## SrPSe3 (P21/c), Bi-for-Se substitution (site 2 of 3), 1 in every 24 substituted
PBEsol results
substitution energy: 2.11 eV